Computed values

CaTiGeO5 (C2/c, #15), vacancy on the O sublattice, 4e site (0, 0.07, 0.25); r²SCAN with HSE06 band edges (remark: further charges may be stable; By its imaginary polar vibration the perfect crystal would distort at 0 K, and these numbers are for the undistorted form); (+1/+2) double donor level above the valence band 3.92 eV; (+1/+2) double donor level below the conduction band 0.56 eV
C10H18N4O2 (P2_12_12, #18); HSE; calculated smallest direct band-gap energy Eg,dir 5.85 eV; calculated energy gap including spin-orbit interaction 5.80 eV